Formula & System & Functional & Remark & Total spin moment for q = +4 [μ_B] \\
\hline
corundum (Al$_2$O$_3$) & Al-site Si neighboring O-site N & HSE06 & N_O–Si_Al(+4) may not be converged & 0 \\